Computed values

monoclinic Ba₈GeN₂ in C2/m, no. 12 by r2SCAN+rVV10 => cell volume V 1154 Å³, number of atoms in the cell 22
tetragonal Al₃PtAu₂ in P4/mmm, no. 123 by DFT (LDA) => unit cell volume 90.23 Å³, number of formula units Z 1
tetragonal Mg₃FeTe₄ in P-4m2, no. 115 by PET-OMat-S (machine-learned potential) => unit-cell volume (Z = 1) 264.9 Å³, volume per atom 33.11 Å³
Cr2Os in Fd-3m by DFT-PBEsol => cell volume 286.6 Å³, number of formula units Z 8